First-principles data

At the r2SCAN+rVV10 level, amorphous Hf0.68Ba0.19Al0.13O1.042N0.468 (remark: a learned potential made the glass) shows a minimum thermal conductivity at 300 K (Cahill-Pohl model) of 0.79 W/m·K, a high-T Cahill-Watson-Pohl minimum thermal conductivity of 0.86 W/m·K, a longitudinal acoustic velocity of 4.48 km s⁻¹ and a shear wave velocity of 2.35 km s⁻¹.
At the r2SCAN+rVV10 level, amorphous 37Nb2O5–35Al2O3–28La2O3 (mol%) (remark: a learned potential made the glass) shows a minimum thermal conductivity at 300 K (Cahill-Pohl model) of 0.95 W/m·K, a high-T Cahill-Watson-Pohl minimum thermal conductivity of 1.1 W/m·K, a longitudinal acoustic velocity of 5.30 km s⁻¹ and a shear wave velocity of 2.79 km s⁻¹.
According to r2SCAN+rVV10, amorphous In18Sb6Se76 (remark: a learned potential made the glass; its conductivities tend to be high) has a minimum thermal conductivity at 300 K (Cahill-Pohl model) of 0.29 W/m·K, a high-T Cahill-Watson-Pohl minimum thermal conductivity of 0.30 W/m·K, a longitudinal acoustic velocity of 2.42 km s⁻¹ and a shear wave velocity of 1.32 km s⁻¹.
According to r2SCAN+rVV10, amorphous 25.8TiO2–12.4Ta2O5–61.8TeO2 (mol%) (remark: a learned potential made the glass) has a minimum thermal conductivity at 300 K (Cahill-Pohl model) of 0.69 W/m·K, a high-T Cahill-Watson-Pohl minimum thermal conductivity of 0.73 W/m·K, a longitudinal acoustic velocity of 3.68 km s⁻¹ and a shear wave velocity of 2.09 km s⁻¹.
According to r2SCAN+rVV10, amorphous Si34Ga20Te30Se16 (remark: a learned potential made the glass; its conductivities tend to be high) has a minimum thermal conductivity at 300 K (Cahill-Pohl model) of 0.41 W/m·K, a high-T Cahill-Watson-Pohl minimum thermal conductivity of 0.42 W/m·K, a longitudinal acoustic velocity of 3.27 km s⁻¹ and a shear wave velocity of 1.88 km s⁻¹.
At the r2SCAN+rVV10 level, amorphous 53.8SnO2–18.6Ga2O3–9.6In2O3–17.9ZnO (mol%) (remark: a learned potential made the glass) shows a minimum thermal conductivity at 300 K (Cahill-Pohl model) of 1.0 W/m·K, a high-T Cahill-Watson-Pohl minimum thermal conductivity of 1.1 W/m·K, a longitudinal acoustic velocity of 5.41 km s⁻¹ and a shear wave velocity of 2.78 km s⁻¹.
According to r2SCAN+rVV10, amorphous B0.67Si0.33O1.09N0.383 (remark: a learned potential made the glass) has a minimum thermal conductivity at 300 K (Cahill-Pohl model) of 1.2 W/m·K, a high-T Cahill-Watson-Pohl minimum thermal conductivity of 1.4 W/m·K, a longitudinal acoustic velocity of 6.15 km s⁻¹ and a shear wave velocity of 3.55 km s⁻¹.
At the r2SCAN+rVV10 level, amorphous Si0.72Ca0.17Y0.11O0.562N0.809 (remark: a learned potential made the glass) shows a minimum thermal conductivity at 300 K (Cahill-Pohl model) of 1.3 W/m·K, a high-T Cahill-Watson-Pohl minimum thermal conductivity of 1.6 W/m·K, a longitudinal acoustic velocity of 7.38 km s⁻¹ and a shear wave velocity of 4.16 km s⁻¹.
According to r2SCAN+rVV10, amorphous 60.2ZrO2–16.9Al2O3–19.3HfO2–3.6Nb2O5 (mol%) (remark: a learned potential made the glass) has a minimum thermal conductivity at 300 K (Cahill-Pohl model) of 1.1 W/m·K, a high-T Cahill-Watson-Pohl minimum thermal conductivity of 1.3 W/m·K, a longitudinal acoustic velocity of 5.89 km s⁻¹ and a shear wave velocity of 3.08 km s⁻¹.
At the r2SCAN+rVV10 level, amorphous Zr48Al31Hf21 oxynitride with 29% N (remark: a learned potential made the glass) shows a minimum thermal conductivity at 300 K (Cahill-Pohl model) of 1.1 W/m·K, a high-T Cahill-Watson-Pohl minimum thermal conductivity of 1.3 W/m·K, a longitudinal acoustic velocity of 6.05 km s⁻¹ and a shear wave velocity of 3.13 km s⁻¹.
According to r2SCAN+rVV10, amorphous 69.3SnO2–30.7In2O3 (mol%) (remark: a learned potential made the glass) has a minimum thermal conductivity at 300 K (Cahill-Pohl model) of 0.94 W/m·K, a high-T Cahill-Watson-Pohl minimum thermal conductivity of 1.1 W/m·K, a longitudinal acoustic velocity of 5.14 km s⁻¹ and a shear wave velocity of 2.66 km s⁻¹.
According to r2SCAN+rVV10, amorphous Zr91Hf9 oxide (remark: a learned potential made the glass) has a minimum thermal conductivity at 300 K (Cahill-Pohl model) of 1.1 W/m·K, a high-T Cahill-Watson-Pohl minimum thermal conductivity of 1.3 W/m·K, a longitudinal acoustic velocity of 6.03 km s⁻¹ and a shear wave velocity of 3.13 km s⁻¹.
At the r2SCAN+rVV10 level, amorphous 48.4HfO2–41.8ZrO2–9.9Y2O3 (mol%) (remark: a learned potential made the glass) shows a minimum thermal conductivity at 300 K (Cahill-Pohl model) of 0.98 W/m·K, a high-T Cahill-Watson-Pohl minimum thermal conductivity of 1.1 W/m·K, a longitudinal acoustic velocity of 5.31 km s⁻¹ and a shear wave velocity of 2.76 km s⁻¹.